## La4Zr3O12 (R-3)
PBEsol results
unit-cell volume (hexagonal axes, 57 atoms): 770.2 Å³

## Zr2InB3 (P-3m1)
r2SCAN results
volume of the unit cell (12 atoms): 161.8 Å³